When the 155Gd Mössbauer spectrum of Gd7YO12 in I212121 is calculated with r2SCAN, the average Mössbauer isomer shift (IS) referenced to a source in a matrix of SmPd3 is 0.50 mm/s.